First-principles data

## V3Se (I-42m)
DFT (PBEsol) results
unit cell volume (32 atoms): 426.9 Å³

## N2TaV (Imm2)
DFT (PBEsol) results
unit cell volume: 154.2 Å³
number of atoms in the cell: 16
volume per atom: 9.636 Å³

## Ag2F8Sb (C2/m)
DFT (r2SCAN) results
unit cell volume: 336.0 Å³
number of atoms in the cell: 22
volume per atom: 15.27 Å³

## C48Mg31Nb (Cm)
DFT (r2SCAN) results
unit cell volume: 1736 Å³
number of atoms in the cell: 160

## Ag3HgY4 (P4/mmm)
PET-MAD-S 1.6 (machine-learned potential) results
unit cell volume: 195.1 Å³
number of formula units Z: 1
volume per atom: 24.38 Å³

## ClNa3O4W (P4/nmm)
RPBE results
unit cell volume: 334.3 Å³
number of atoms in the cell: 18
volume per atom: 18.57 Å³

## GeSi7 (Pm)
GFN1-xTB (tight binding) results
unit cell volume: 178.4 Å³
number of formula units Z: 1

## CdS2Sn (P4/mmm)
DFT (r2SCAN) results
unit cell volume: 88.99 Å³
number of formula units Z: 1

## titanium tin carbide MAX phase
vdW-DF-cx results
unit cell volume: 117.0 Å³
number of atoms in the cell: 8
volume per atom: 14.62 Å³

## Fe2MnNi6Pd3 (Pm)
DFT (PBEsol) results
unit cell volume: 142.8 Å³
number of formula units Z: 1

## NdZrAs (P4/nmm)
r²SCAN+rVV10 results
unit cell volume (Z = 2): 142.4 Å³

## CaGeHIn (P3m1)
PBE0 results
unit cell volume (Z = 1): 81.20 Å³